Calculated properties

Q: What does r2SCAN+rVV10 give for CaSc4Te6 (space group #63)?
A: The energy above hull is 63 meV/atom, the cohesive energy is 4.57 eV/atom, the states at Fermi level is 0.46 per eV per atom, the unenhanced Sommerfeld coefficient is 11.9 mJ/(mol K²), the density is 5.35 g/cm³ and the formation energy with spin-orbit coupling is -1.463 eV/atom.

Task: estimate the r2SCAN result for Mg2Pt2Zn3 (space group #12).
Answer: energy above hull 37 meV/atom, cohesive energy 3.31 eV/atom, states at Fermi level 0.34 per eV per atom, unenhanced Sommerfeld coefficient 5.67 mJ/(mol K²), density 9.14 g/cm³ and formation energy with spin-orbit coupling -0.549 eV/atom

Q: What does r2SCAN give for Ba2Ni7P4 (space group #31)?
A: The energy above hull is 64 meV/atom, the cohesive energy is 4.56 eV/atom, the states at Fermi level is 0.65 per eV per atom, the unenhanced Sommerfeld coefficient is 19.9 mJ/(mol K²) and the density is 6.63 g/cm³.

Q: What does r2SCAN+rVV10 give for Y5Ir2Te2 (space group Cmce)?
A: The energy above hull is 12 meV/atom, the cohesive energy is 5.84 eV/atom, the states at Fermi level is 0.46 per eV per atom, the unenhanced Sommerfeld coefficient is 9.72 mJ/(mol K²), the density is 7.74 g/cm³ and the formation energy with spin-orbit coupling is -1.172 eV/atom.

Task: estimate the r2SCAN result for NdAuSn (space group #186) (remark: 4f levels left out).
Answer: energy above hull 22 meV/atom, states at Fermi level 0.14 per eV per atom, unenhanced Sommerfeld coefficient 1.02 mJ/(mol K²), density 10.18 g/cm³ and formation energy with spin-orbit coupling -0.927 eV/atom

Q: What does r2SCAN give for Bi6GaO12 (space group #148)?
A: The energy above hull is 141 meV/atom, the cohesive energy is 3.84 eV/atom, the states at Fermi level is 0.56 per eV per atom, the unenhanced Sommerfeld coefficient is 24.9 mJ/(mol K²), the density is 9.16 g/cm³ and the formation energy with spin-orbit coupling is -1.022 eV/atom.

Q: What does r2SCAN give for La4Ag3Ga2 (space group #164)?
A: The energy above hull is 112 meV/atom, the cohesive energy is 3.69 eV/atom, the states at Fermi level is 1.00 per eV per atom, the unenhanced Sommerfeld coefficient is 21.24 mJ/(mol K²) and the density is 7.22 g/cm³.

Task: estimate the r2SCAN+U result for BiMnO4 (space group #141).
Answer: energy above hull 174 meV/atom, states at Fermi level 0.008 per eV per atom, unenhanced Sommerfeld coefficient 0.114 mJ/(mol K²), density 6.49 g/cm³ and formation energy with spin-orbit coupling -1.279 eV/atom

Task: estimate the r2SCAN+rVV10 result for Bi2SbTe3 (space group #164).
Answer: energy above hull 58 meV/atom, cohesive energy 2.73 eV/atom, states at Fermi level 0.03 per eV per atom, unenhanced Sommerfeld coefficient 0.36 mJ/(mol K²), density 7.51 g/cm³ and formation energy with spin-orbit coupling -0.136 eV/atom

Q: What does r2SCAN give for Zr3RhPd2 (space group #65)?
A: The energy above hull is 82 meV/atom, the cohesive energy is 5.78 eV/atom, the states at Fermi level is 0.98 per eV per atom, the unenhanced Sommerfeld coefficient is 13.86 mJ/(mol K²) and the density is 8.92 g/cm³.

Q: What does r2SCAN give for FePt12Sn3 (space group P4/mmm)?
A: The energy above hull is 6 meV/atom, the cohesive energy is 5.53 eV/atom, the states at Fermi level is 0.37 per eV per atom, the unenhanced Sommerfeld coefficient is 14.1 mJ/(mol K²), the density is 17.97 g/cm³ and the formation energy with spin-orbit coupling is -0.328 eV/atom.

Task: estimate the r2SCAN+rVV10 result for Pa2NiBi4 (space group P-4m2).
Answer: energy above hull 0.0 meV/atom, cohesive energy 4.46 eV/atom, states at Fermi level 0.95 per eV per atom, unenhanced Sommerfeld coefficient 15.61 mJ/(mol K²), density 12.23 g/cm³ and formation energy with spin-orbit coupling -0.340 eV/atom

Task: estimate the r2SCAN result for SnV3S6 (space group #182).
Answer: energy above hull 77 meV/atom, cohesive energy 4.48 eV/atom, states at Fermi level 0.38 per eV per atom, unenhanced Sommerfeld coefficient 9.0 mJ/(mol K²), density 3.95 g/cm³ and formation energy with spin-orbit coupling -0.980 eV/atom

Task: estimate the r2SCAN result for Mg6Pt5 (space group Cmmm).
Answer: energy above hull 39 meV/atom, cohesive energy 4.35 eV/atom, states at Fermi level 0.30 per eV per atom, unenhanced Sommerfeld coefficient 7.8 mJ/(mol K²), density 10.13 g/cm³ and formation energy with spin-orbit coupling -0.792 eV/atom

Q: What does r2SCAN give for ScHfN2 (space group P4/mmm)?
A: The energy above hull is 0.0 meV/atom, the cohesive energy is 7.10 eV/atom, the states at Fermi level is 0.21 per eV per atom, the unenhanced Sommerfeld coefficient is 1.96 mJ/(mol K²), the density is 9.14 g/cm³ and the formation energy with spin-orbit coupling is -2.110 eV/atom.

Task: estimate the r2SCAN result for BaAu4In (space group #12).
Answer: energy above hull 40 meV/atom, cohesive energy 3.53 eV/atom, states at Fermi level 0.31 per eV per atom, unenhanced Sommerfeld coefficient 4.44 mJ/(mol K²), density 12.02 g/cm³ and formation energy with spin-orbit coupling -0.499 eV/atom